crystal; space group; system; theory; remark; result
SrSc3Zn2; P4/mmm; -; PET-OMAD-S (machine-learned potential); without LO-TO splitting; highest phonon wavenumber at q = 0 (without LO–TO splitting) 202 cm-1
Mg2IrCu3; R-3m; -; DFT-r2SCAN; -; "spectral extent of optical hyperbolicity 0.00 eV; average imaginary part of the interband relative permittivity (800–2500 nm) 35"
BaPbCl4; P4/mmm; -; r2SCAN shifted to the HSE06 gap + SOC; -; "direct absorption onset at α = 1 μm⁻¹ 4.35 eV; calculated E_onset − Eg 0.59 eV; direct absorption onset at α = 10 μm⁻¹ 4.71 eV; α at 589 nm (direct transitions only) 0.00 per μm; ideal solar cell efficiency η (thickness L = 0.5 μm, direct absorption) 0.0 %"
InB4P4Sb; I-4; -; DFT-r2SCAN; -; me* 0.36 mₑ
P4/mmm TiAlN2(001) [rock salt (100)] on Fm-3m Mg2Ge(110); -; -; r2SCAN+rVV10; -; "minimum distance across the interface d_min 2.49 Å; interface dipole potential step ΔV -2.11 eV"
FrKPo4; P4/mmm; -; r2SCAN+rVV10; -; product of resistivity and electron mean free path along the least favourable axis 639 ×10⁻¹⁶ Ω m²
SrYMg2; P4/mmm; -; DFT-r2SCAN; -; "plasma frequency ωp 3.62 eV; rms electron group velocity at EF 4.25 ×10⁵ m/s; λ × ρ0 17.1 ×10⁻¹⁶ Ω m²; lowest free-carrier plasma energy 2.77 eV; largest intraband plasma frequency 3.97 eV; product of bulk resistivity and mean free path (ρ0λ) along the optimal axis 14.7 ×10⁻¹⁶ Ω m²"
Sr3CaMn2O5S2; I-4m2; at 300 K; DFT-r2SCAN; -; "third-order anharmonic force in classically sampled thermal configurations as a percent of the harmonic force 16; 4ph percentage of the scattering rate of heat-carrying modes 10; Wigner coherence term as a percentage of total κL 8"
Pnma TiB(001)/Pnma PbBr2(101) junction; -; -; r2SCAN+rVV10; -; "minimum distance across the interface d_min 2.45 Å; interface dipole potential step ΔV -0.44 eV"
Rb3Ag2HAs4O14; P-1; -; DFT-r2SCAN; -; mh* along a 1.6 mₑ
RbKZn2P2; P-3m1; -; DFT-HSE06; -; calculated bandgap 1.50 eV
SrCaCl2; R-3m; -; DFT-r2SCAN; -; lowest zone-centre optic mode frequency (negative when imaginary) 67.81 cm-1